Computed values

At the r2SCAN, against HSE06's band edges level, a V_O center in Ac2TiO5 (Pna21) shows a O vacancy's donor level below the conduction-band bottom of 0.87 eV, a defect's acceptor level, above the valence-band top of 5.00 eV and a defect's deepest level, from the nearer band edge of 0.88 eV.